Computed values

r2SCAN predicts that Sc2Fe5C4 (Fmmm) has an E_above_hull of 192 meV per atom, a cohesive energy (E_coh) of 5.67 eV per atom, a density of states at the Fermi level of 0.69 per eV per atom, an unrenormalised electronic heat capacity coefficient of 17.8 mJ/(mol K²) and a ρ of 6.16 g cm⁻³.
r2SCAN gives Sc3Ge2S (Immm) an E_above_hull of 81 meV per atom, a cohesive energy (E_coh) of 5.05 eV per atom, a density of states at the Fermi level of 0.42 per eV per atom, an unrenormalised electronic heat capacity coefficient of 5.94 mJ/(mol K²) and a ρ of 4.35 g cm⁻³.
r2SCAN predicts that BaSr5Mg6 (Cmmm) has an E_above_hull of 42 meV per atom, a cohesive energy (E_coh) of 1.82 eV per atom, a density of states at the Fermi level of 0.87 per eV per atom, an unrenormalised electronic heat capacity coefficient of 24.7 mJ/(mol K²) and a ρ of 2.64 g cm⁻³.
r2SCAN gives Ca3AgC4O12 (C2) an E_above_hull of 43 meV per atom, a cohesive energy (E_coh) of 5.70 eV per atom, a density of states at the Fermi level of 0.15 per eV per atom, an unrenormalised electronic heat capacity coefficient of 7.0 mJ/(mol K²) and a ρ of 3.08 g cm⁻³.
r2SCAN gives Ta3WIr4 (Pmmm) an E_above_hull of 19 meV per atom, a cohesive energy (E_coh) of 8.12 eV per atom, a density of states at the Fermi level of 0.53 per eV per atom, an unrenormalised electronic heat capacity coefficient of 10.00 mJ/(mol K²), a ρ of 19.89 g cm⁻³ and a ΔH_f (incl. SOC) of -0.581 eV per atom.
r2SCAN predicts that V7W (R-3m) has an E_above_hull of 9 meV per atom, a cohesive energy (E_coh) of 5.11 eV per atom, a density of states at the Fermi level of 1.18 per eV per atom, an unrenormalised electronic heat capacity coefficient of 22.32 mJ/(mol K²), a ρ of 8.19 g cm⁻³ and a ΔH_f (incl. SOC) of -0.018 eV per atom.
r2SCAN+rVV10 predicts that Bi3Ca9N2 (P-3m1) has an E_above_hull of 33 meV per atom, a cohesive energy (E_coh) of 3.72 eV per atom, a density of states at the Fermi level of 0.23 per eV per atom, an unrenormalised electronic heat capacity coefficient of 7.4 mJ/(mol K²), a ρ of 4.71 g cm⁻³ and a ΔH_f (incl. SOC) of -1.044 eV per atom.
r2SCAN gives Ca2PtIn (P4/mmm) an E_above_hull of 81 meV per atom, a cohesive energy (E_coh) of 3.80 eV per atom, a density of states at the Fermi level of 0.46 per eV per atom, an unrenormalised electronic heat capacity coefficient of 4.32 mJ/(mol K²), a ρ of 6.62 g cm⁻³ and a ΔH_f (incl. SOC) of -0.713 eV per atom.
r2SCAN gives Zn2Co6CN (P4/mmm) an E_above_hull of 78 meV per atom, a cohesive energy (E_coh) of 4.34 eV per atom, a density of states at the Fermi level of 0.51 per eV per atom, an unrenormalised electronic heat capacity coefficient of 12.1 mJ/(mol K²) and a ρ of 8.22 g cm⁻³.
r2SCAN gives BiNi3La3 (P63/m) an E_above_hull of 14 meV per atom, a cohesive energy (E_coh) of 4.56 eV per atom, a density of states at the Fermi level of 0.47 per eV per atom, an unrenormalised electronic heat capacity coefficient of 7.77 mJ/(mol K²), a ρ of 7.67 g cm⁻³ and a ΔH_f (incl. SOC) of -0.556 eV per atom.
r2SCAN predicts that La3PdGe3 (C2/m) has an E_above_hull of 10 meV per atom, a cohesive energy (E_coh) of 4.91 eV per atom, a density of states at the Fermi level of 0.31 per eV per atom, an unrenormalised electronic heat capacity coefficient of 5.18 mJ/(mol K²) and a ρ of 6.93 g cm⁻³.
r2SCAN gives Al3Mn4Y2C3 (C2/c) an E_above_hull of 17 meV per atom, a cohesive energy (E_coh) of 4.92 eV per atom, a density of states at the Fermi level of 0.49 per eV per atom, an unrenormalised electronic heat capacity coefficient of 13.7 mJ/(mol K²) and a ρ of 5.13 g cm⁻³.
r2SCAN+U+rVV10 predicts that Ag2CrBr6 (P-1) has an E_above_hull of 25 meV per atom, a density of states at the Fermi level of 0.38 per eV per atom, an unrenormalised electronic heat capacity coefficient of 8.10 mJ/(mol K²) and a ρ of 5.18 g cm⁻³.
r2SCAN gives Pd5SrSi2 (Immm) an E_above_hull of 2 meV per atom, a cohesive energy (E_coh) of 4.69 eV per atom, a density of states at the Fermi level of 0.38 per eV per atom, an unrenormalised electronic heat capacity coefficient of 7.20 mJ/(mol K²) and a ρ of 8.15 g cm⁻³.
r2SCAN predicts that URb2Sb3O12 (R-3m) has an E_above_hull of 50 meV per atom, a cohesive energy (E_coh) of 4.68 eV per atom, a density of states at the Fermi level of 0.36 per eV per atom, an unrenormalised electronic heat capacity coefficient of 15.5 mJ/(mol K²), a ρ of 5.51 g cm⁻³ and a ΔH_f (incl. SOC) of -1.986 eV per atom.
r2SCAN predicts that Sn3AuY3 (C2/m) has an E_above_hull of 66 meV per atom, a cohesive energy (E_coh) of 4.49 eV per atom, a density of states at the Fermi level of 0.44 per eV per atom, an unrenormalised electronic heat capacity coefficient of 7.28 mJ/(mol K²), a ρ of 7.57 g cm⁻³ and a ΔH_f (incl. SOC) of -0.843 eV per atom.
r2SCAN predicts that Rh3Y2Ge5 (Ibam) has an E_above_hull of 0.0 meV per atom, a cohesive energy (E_coh) of 5.23 eV per atom, a density of states at the Fermi level of 0.46 per eV per atom, an unrenormalised electronic heat capacity coefficient of 10.8 mJ/(mol K²) and a ρ of 7.96 g cm⁻³.
r2SCAN+rVV10 predicts that RbBr2Cl4 (I-42d) has an E_above_hull of 48 meV per atom, a cohesive energy (E_coh) of 2.04 eV per atom, a density of states at the Fermi level of 0.25 per eV per atom, an unrenormalised electronic heat capacity coefficient of 4.13 mJ/(mol K²) and a ρ of 3.05 g cm⁻³.
r2SCAN gives TiAsS (Immm) an E_above_hull of 61 meV per atom, a cohesive energy (E_coh) of 4.59 eV per atom, a density of states at the Fermi level of 0.15 per eV per atom, an unrenormalised electronic heat capacity coefficient of 1.08 mJ/(mol K²) and a ρ of 5.09 g cm⁻³.
r2SCAN predicts that Sn6ScPu (P4/mmm) has an E_above_hull of 74 meV per atom, a cohesive energy (E_coh) of 3.67 eV per atom, a density of states at the Fermi level of 0.66 per eV per atom, an unrenormalised electronic heat capacity coefficient of 12.48 mJ/(mol K²), a ρ of 8.33 g cm⁻³ and a ΔH_f (incl. SOC) of -0.304 eV per atom.
r2SCAN gives FeCuZn6 (P4/mmm) an E_above_hull of 32 meV per atom, a cohesive energy (E_coh) of 2.20 eV per atom, a density of states at the Fermi level of 0.31 per eV per atom, an unrenormalised electronic heat capacity coefficient of 5.92 mJ/(mol K²) and a ρ of 8.09 g cm⁻³.
r2SCAN predicts that Y3Co2Si7 (Cmmm) has an E_above_hull of 47 meV per atom, a cohesive energy (E_coh) of 5.17 eV per atom, a density of states at the Fermi level of 0.46 per eV per atom, an unrenormalised electronic heat capacity coefficient of 13.1 mJ/(mol K²) and a ρ of 4.89 g cm⁻³.
r2SCAN gives Pt2RhTa (Amm2) an E_above_hull of 19 meV per atom, a cohesive energy (E_coh) of 6.92 eV per atom, a density of states at the Fermi level of 0.31 per eV per atom, an unrenormalised electronic heat capacity coefficient of 2.92 mJ/(mol K²), a ρ of 18.43 g cm⁻³ and a ΔH_f (incl. SOC) of -0.725 eV per atom.
r2SCAN+rVV10 gives La6Sb3As2P (C2/m) an E_above_hull of 22 meV per atom, a cohesive energy (E_coh) of 5.27 eV per atom, a density of states at the Fermi level of 0.07 per eV per atom, an unrenormalised electronic heat capacity coefficient of 1.9 mJ/(mol K²), a ρ of 6.02 g cm⁻³ and a ΔH_f (incl. SOC) of -1.657 eV per atom.
r2SCAN+rVV10 gives Ca3Pd4Bi8 (Pbam) an E_above_hull of 0.0 meV per atom, a cohesive energy (E_coh) of 3.55 eV per atom, a density of states at the Fermi level of 0.37 per eV per atom, an unrenormalised electronic heat capacity coefficient of 13.1 mJ/(mol K²), a ρ of 9.55 g cm⁻³ and a ΔH_f (incl. SOC) of -0.537 eV per atom.
r2SCAN+rVV10 gives RhPtTe2 (R3m) an E_above_hull of 118 meV per atom, a cohesive energy (E_coh) of 4.51 eV per atom, a density of states at the Fermi level of 0.54 per eV per atom, an unrenormalised electronic heat capacity coefficient of 5.08 mJ/(mol K²), a ρ of 10.21 g cm⁻³ and a ΔH_f (incl. SOC) of -0.251 eV per atom.
r2SCAN gives Ru5VNb2 (Pbam) an E_above_hull of 0.0 meV per atom, a cohesive energy (E_coh) of 6.44 eV per atom, a density of states at the Fermi level of 0.37 per eV per atom, an unrenormalised electronic heat capacity coefficient of 7.04 mJ/(mol K²) and a ρ of 10.55 g cm⁻³.
r2SCAN predicts that Sc4Se2S (Cmmm) has an E_above_hull of 96 meV per atom, a cohesive energy (E_coh) of 5.03 eV per atom, a density of states at the Fermi level of 0.47 per eV per atom, an unrenormalised electronic heat capacity coefficient of 7.70 mJ/(mol K²) and a ρ of 4.14 g cm⁻³.
r2SCAN predicts that Au5MnSb (P4/mmm) has an E_above_hull of 84 meV per atom, a cohesive energy (E_coh) of 3.34 eV per atom, a density of states at the Fermi level of 0.40 per eV per atom, an unrenormalised electronic heat capacity coefficient of 6.65 mJ/(mol K²), a ρ of 14.12 g cm⁻³ and a ΔH_f (incl. SOC) of -0.075 eV per atom.
r2SCAN predicts that SnGaRh2Sr (P4/nmm) has an E_above_hull of 19 meV per atom, a cohesive energy (E_coh) of 4.46 eV per atom, a density of states at the Fermi level of 0.45 per eV per atom, an unrenormalised electronic heat capacity coefficient of 5.35 mJ/(mol K²), a ρ of 7.76 g cm⁻³ and a ΔH_f (incl. SOC) of -0.704 eV per atom.
r2SCAN gives ErCu4Au (F-43m) (remark: 4f levels left out) an E_above_hull of 0.0 meV per atom, a density of states at the Fermi level of 0.54 per eV per atom, an unrenormalised electronic heat capacity coefficient of 7.56 mJ/(mol K²), a ρ of 11.86 g cm⁻³ and a ΔH_f (incl. SOC) of -0.379 eV per atom.
r2SCAN gives GaCoLa3 (C2/m) an E_above_hull of 79 meV per atom, a cohesive energy (E_coh) of 4.12 eV per atom, a density of states at the Fermi level of 0.72 per eV per atom, an unrenormalised electronic heat capacity coefficient of 8.45 mJ/(mol K²) and a ρ of 6.70 g cm⁻³.